Calculated properties

## CrPd5Au6 in Immm
r²SCAN results
net spin moment: 0.00 μ_B/atom

## NiRh2O4 in I41/amd, Br substituting for O, 1 in 16
r²SCAN results
D(E) averaged from about 0.4 eV below to about 0.4 eV above E_F: 0.093 states/eV per atom
DOS spin polarization near E_F: -75.81 %
net spin magnetic moment per cell: 7 Bohr magnetons
maximum spin magnetic moment on a single atom: 1.579 Bohr magnetons

## LuBi3O6 in P2/c
r²SCAN results
formation energy: -1.90 eV/atom

## ordered Ba0.5Sr0.5AuIn in P-3m1
r²SCAN results
Ba 5d contribution to N(E_F) in states per eV per Ba atom: 0.70
Sr 4d contribution to N(E_F) in states per eV per Sr atom: 0.57
Au 5d contribution to N(E_F) in states per eV per Au atom: 0.11
In 5s contribution to N(E_F) in states per eV per In atom: 0.034
In 5p contribution to N(E_F) in states per eV per In atom: 1.41

## Ca7H12Cl2 in P-6
r²SCAN results
elastic modulus c11: 96.1 GPa
elastic modulus c12: 25.3 GPa
elastic modulus c13: 23.9 GPa
elastic modulus c33: 104 GPa
elastic modulus c44: 38.2 GPa

## WCo2 in Fd-3m, on the lattice of TaCo2
HSE06 results
remark: without LO-TO splitting
highest optical phonon frequency at Γ: 369 cm-1

## LaRuZn11 in C2/m
r²SCAN results
unscreened Drude plasma energy: 3.97 eV
lowest unscreened intraband plasma energy over electric-field directions: 3.19 eV
lowest-energy plasmon: 12.80 eV
plasmonic figure of merit −ε′/ε″ at 633 nm: 0.10
solar energy absorption of an opaque layer: 36 %
luminous transmittance of a 10 nm thick film: 18 %

## Li4InAsO6 in C2, Sn on In's site, in the growth that favours it most
r2SCAN with HSE06 band edges results
E_form (E_F at midgap): -0.24 eV

## MgAg2Ga in P4/mmm
r²SCAN results
Ag 4d contribution to N(E_F) in states per eV per Ag atom: 0.051
Ga 4s contribution to N(E_F) in states per eV per Ga atom: 0.11
Ga 4p contribution to N(E_F) in states per eV per Ga atom: 0.54

## TaNb14Ge in P4/mmm
r²SCAN results
mean atomic volume: 17.9 A^3/atom

## CoFe2Br8 in C2/m
r2SCAN+U+rVV10 results
mean atomic volume: 29.6 A^3/atom

## Ba2ZnAsSb in P21/m
HSE06 results
calculated widest gap in the density of states around E_F: 0.952 eV
calculated occupied-unoccupied gap: 0.952 eV